{"compound": "Ca3GaN3", "space_group": "P63/m, hexagonal", "method": "HSE06, on the structure from r²SCAN", "ε∞ (HSE06)": 5.29}